Simulation summary

compound, space group, functional, remark, result
SrAg2Sb2 (strontium silver antimonide), "I4/mmm, #139", DFT (r2SCAN), -, volume of the unit cell (30 atoms) 790.2 Å³
BiSbSeTe2, "C2/m, #12", MACE-MPA-0+D3(BJ) (machine-learned potential), -, volume of the conventional unit cell 622.4 Å³; number of formula units Z 4
GaI3O9, "P6_3, #173", DFT (PBEsol), -, cell volume V (Z = 2) 370.1 Å³
NaKSO4, "I-4, #82", DFT (r2SCAN), -, volume of the unit cell (14 atoms) 222.9 Å³
Mn4S3Se, "Cm, #8", HISS, not the ground state, cell volume 380.6 Å³; number of formula units Z 2
Bi5Sb3Te12, Pm, PET-OMAD-S (machine-learned potential), -, cell volume 656.2 Å³; number of atoms in the cell 20
chalcopyrite GaLiSe2, -, DFT (PBEsol), -, volume of the unit cell (16 atoms) 368.7 Å³
KCsSb2SSe3, "P1, #1", DFT (PBEsol), -, unit cell volume 283.9 Å³; number of formula units Z 1
SnSi2C3, "P3m1, #156", DFT (PBEsol), -, unit cell volume (Z = 1) 72.90 Å³
V-Cr compound V4Cr, "R-3m, #166", DFT (PBEsol), -, "cell volume V (hexagonal axes, Z = 3) 187.8 Å³"
Ti3B2 (titanium boride), "P4/mbm, #127", DFT (r2SCAN), -, unit cell volume (10 atoms) 118.3 Å³
BaMnO4, Pnma, hybrid DFT (HSE06), -, volume of the conventional unit cell 370.8 Å³; number of formula units Z 4
Y2Ga3Ge3 (yttrium gallium germanide), "Amm2, #38", r2SCAN+rVV10, -, unit cell volume 331.7 Å³; number of formula units Z 2
CaNiCrO(PO4)2, Pnma, r2SCAN+U, -, unit cell volume (Z = 4) 663.6 Å³; volume per atom 11.85 Å³
V4C2GaSn, P-6m2, hybrid DFT (HSE06), -, unit cell volume (Z = 1) 98.56 Å³
Al4P3Sb, "Amm2, #38", GFN1-xTB (tight binding), -, cell volume 353.3 Å³; number of atoms in the cell 16; volume per atom 22.08 Å³